First-principles data

| compound | space group | method | result |
|---|---|---|---|
| NaMgH3 | Pnma | r2SCAN | unsigned quadrupole coupling constant (QCC) of Mg 0.513 MHz; highest nuclear quadrupole resonance frequency of magnesium 0.147 MHz |
| tetragonal Al$_3$NiLa$_4$O$_{12}$ | I4/mmm, tetragonal | r2SCAN+U | unsigned quadrupole coupling constant (QCC) of Ni 45.7 MHz; highest nuclear quadrupole resonance frequency of nickel 22.9 MHz |
| rhombohedral Ba$_2$NBr | R$\bar{3}$m, rhombohedral | r2SCAN+rVV10 | unsigned quadrupole coupling constant (QCC) of N 0.439 MHz; highest nuclear quadrupole resonance frequency of nitrogen 0.329 MHz; principal EFG component V$_{zz}$ at the Br site 4.83 ×10²¹ V/m²; quadrupole asymmetry parameter for bromine 0.00; unsigned quadrupole coupling constant (QCC) of Br 36.0 MHz; highest nuclear quadrupole resonance frequency of bromine 18.0 MHz |
| monoclinic AsSF | P2$_1$/m, monoclinic | r2SCAN+rVV10 | unsigned quadrupole coupling constant (QCC) of S 31.1 MHz; highest nuclear quadrupole resonance frequency of sulfur 16.0 MHz; principal EFG component V$_{zz}$ at the F site 16.7 ×10²¹ V/m²; quadrupole asymmetry parameter for fluorine 0.04 |
| orthorhombic Pt$_2$KRbO$_4$ | Amm2, orthorhombic | r2SCAN | unsigned quadrupole coupling constant (QCC) of K 1.59 MHz; highest nuclear quadrupole resonance frequency of potassium 0.800 MHz |
| orthorhombic Sn$_3$Ca$_5$Sr$_2$N$_2$ | Cmmm, orthorhombic | r2SCAN | unsigned quadrupole coupling constant (QCC) of N 0.636 MHz; highest nuclear quadrupole resonance frequency of nitrogen 0.580 MHz |
| tetragonal PtPd$_2$BaAs$_2$ | I4/mmm, tetragonal | r2SCAN | unsigned quadrupole coupling constant (QCC) of As 61.5 MHz; highest nuclear quadrupole resonance frequency of arsenic 30.8 MHz |
| monoclinic GaMgLa$_4$ | Pm, monoclinic | r2SCAN | unsigned quadrupole coupling constant (QCC) of Ga 28.4 MHz; highest nuclear quadrupole resonance frequency of gallium 14.2 MHz |
| NaGdTiO4 | Pbcm | r2SCAN | unsigned quadrupole coupling constant (QCC) of Gd 555 MHz; highest nuclear quadrupole resonance frequency of gadolinium 296 MHz; principal EFG component V$_{zz}$ at the Ti site 1.66 ×10²¹ V/m²; quadrupole asymmetry parameter for titanium 0.62; unsigned quadrupole coupling constant (QCC) of Ti 9.92 MHz; highest nuclear quadrupole resonance frequency of titanium 2.04 MHz |
| trigonal ZrAgNaCl$_6$ | P$\bar{3}$1c, trigonal | r2SCAN+rVV10 | unsigned quadrupole coupling constant (QCC) of Cl 11.3 MHz; highest nuclear quadrupole resonance frequency of chlorine 6.18 MHz |
| tetragonal PdNi$_2$Zr$_2$ | P4/mbm, tetragonal | r2SCAN | unsigned quadrupole coupling constant (QCC) of Ni 30.7 MHz; highest nuclear quadrupole resonance frequency of nickel 15.4 MHz; principal EFG component V$_{zz}$ at the Pd site 9.89 ×10²¹ V/m²; quadrupole asymmetry parameter for palladium 0.00; unsigned quadrupole coupling constant (QCC) of Pd 158 MHz; highest nuclear quadrupole resonance frequency of palladium 47.3 MHz |
| tetragonal NiCo$_3$La$_2$P$_4$ | P$\bar{4}$m2, tetragonal | r2SCAN | unsigned quadrupole coupling constant (QCC) of Ni 12.8 MHz; highest nuclear quadrupole resonance frequency of nickel 6.39 MHz |
| rhombohedral In$_3$Na$_3$TeS$_8$ | R$\bar{3}$m, rhombohedral | r2SCAN | unsigned quadrupole coupling constant (QCC) of In 20.1 MHz; highest nuclear quadrupole resonance frequency of indium 3.12 MHz; principal EFG component V$_{zz}$ at the Te site 0.063 ×10²¹ V/m²; quadrupole asymmetry parameter for tellurium 0.00 |
| rhombohedral Hf$_4$ScC$_3$N$_2$ | R$\bar{3}$m, rhombohedral | r2SCAN | unsigned quadrupole coupling constant (QCC) of N 0.275 MHz; highest nuclear quadrupole resonance frequency of nitrogen 0.206 MHz |
| NaAg3O2 | Ibam | r2SCAN | unsigned quadrupole coupling constant (QCC) of O 2.03 MHz; highest nuclear quadrupole resonance frequency of oxygen 0.541 MHz |
| ScPd8Al2 | Immm | r2SCAN | unsigned quadrupole coupling constant (QCC) of Al 3.11 MHz; highest nuclear quadrupole resonance frequency of aluminum 0.874 MHz |